- La2FeAlO6 (C2/m): r2SCAN net magnetic moment 0.50 μB/atom